DFT results

[rVV10] MgGa2S4 (magnesium gallium sulfide) in Cmcm, no. 63 (remark: doubtful: it includes the strain energy of another functional's geometry): E_f = -0.8 eV per atom
[DFT (r2SCAN)] Fe-Zn-Ga compound Fe4ZnGa11 in P2/m, no. 10: E_f = -0.1 eV per atom
[DFT (r2SCAN)] Ru-Zn compound Ru3Zn in P-6m2, no. 187: E_f = 0.0 eV per atom
[r2SCAN+U] CuMgO2 in Cmmm: E_f = -1.8 eV per atom
[PET-MAD-S 1.6 (machine-learned potential)] BaAlGaSn2 in I-4m2 (remark: doubtful: it relaxed to a cell whose proportions differ from the given one's by over 8%): E_f = -0.4 eV per atom
[DFT (r2SCAN)] Sc-Mg-Zr compound ScMg4Zr2 in I4/mmm, no. 139: E_f = 0.0 eV per atom
[r2SCAN+rVV10] rubidium thallium uranium telluride Rb3TlU2Te6 in C2/m, no. 12: E_f = -1.1 eV per atom
[optB86b-vdW] Bi4 Ge1 Te7 in P-3m1, no. 164: E_f = -0.2 eV per atom [measured: formation enthalpy -191 kJ/mol]
[vdW-DF3-opt2] β-NaFeO2-type lithium gallium diselenide: E_f = -0.9 eV per atom
[r2SCAN+rVV10] C30H24F8N4O8 in P-1: E_f = -0.5 eV per atom
[vdW-DF3-opt2] Cu4ZnGe2 in P4/mmm (remark: doubtful: it includes the strain energy of another functional's geometry): E_f = 0.1 eV per atom
[hybrid DFT (HSE06)] PtS (platinous sulfide) in P4_2/m, no. 84: E_f = -0.6 eV per atom [measured: PtS (cooperite, P42/mmc): formation enthalpy -81.6 kJ/mol]
[hybrid DFT (HSE06)] strontium tin sulfide SrSnS2 in Cm, no. 8: E_f = -1.4 eV per atom
[DFT (r2SCAN)] Al2 Ge2 O7 in Fd-3m, no. 227: E_f = -2.2 eV per atom
[r2SCAN+rVV10] CsPd2Sb in Pmmn: E_f = -0.5 eV per atom
[DFT (r2SCAN)] Zr-Cu-Ga compound ZrCuGa in P-6m2, no. 187: E_f = -0.5 eV per atom
[DFT (r2SCAN)] strontium copper phosphide Sr3Cu6P5 in Pmmn, no. 59: E_f = -0.6 eV per atom
[DFT (r2SCAN)] ErTiO3Br in C2/m: E_f = -3.3 eV per atom
[DFT (r2SCAN)] zirconium nickel tin antimonide Zr10NiSnSb4 in I422, no. 97: E_f = -0.7 eV per atom
[r2SCAN+rVV10] Co-Ga compound Co3Ga2 in I4/mmm, no. 139: E_f = -0.1 eV per atom
[revPBE+D3] LiYbW2O8 in P2/c: E_f = -2.3 eV per atom
[SCAN] Bi1 Ga1 Ge1 Se1 in P3m1, no. 156 (remark: doubtful: it includes the strain energy of another functional's geometry): E_f = -0.2 eV per atom
[DFT (r2SCAN)] ordered Ba0.5Sr0.5Ga2 in P6/mmm, no. 191: E_f = -0.6 eV per atom
[DFT (r2SCAN)] Mg-Rh-Cu compound Mg6RhCu2 in P-3m1, no. 164: E_f = -0.1 eV per atom
[DFT (r2SCAN)] U3Si (triuranium silicide) in C2/m, no. 12: E_f = -0.2 eV per atom [measured: U3Si (I4/mcm): formation enthalpy -22 kcal/mol (298 K)]
[r2SCAN+rVV10] Cl2 F1 Ru1 in Immm, no. 71: E_f = -1.1 eV per atom
[DFT (r2SCAN)] calcium silver germanide Ca4Ag3Ge in R-3m, no. 166: E_f = -0.4 eV per atom
[LAK] BaLaZn2Ga2 in P-3m1: E_f = -0.5 eV per atom
[rev-vdW-DF2] zinc chromium sulfide Zn2CrS4 in Aem2, no. 39: E_f = -0.5 eV per atom
[HSE06+D3] Cd2 Si1 Te4 in I-4, no. 82: E_f = -0.3 eV per atom
[r2SCAN+rVV10] thallium magnesium plutonium bromide TlMgPuBr6 in P-31c, no. 163: E_f = -1.6 eV per atom
[MS2] CeVO4 (cerium(III) vanadate) in I4_1/amd, no. 141: E_f = -3.1 eV per atom